DFT results

| Crystal | Space group | Theory | Maximum local magnetic moment [Bohr magnetons] | Magnetic polarization J [T] | Absolute spin polarisation at the Fermi level [%] | Energy gain of the FM state over the most stable alternative spin configuration [meV per magnetic atom] |
|---|---|---|---|---|---|---|
| Mn13Pd7Zn | #44 | r2SCAN | 3.97 | 0.15 | 3 | -242 |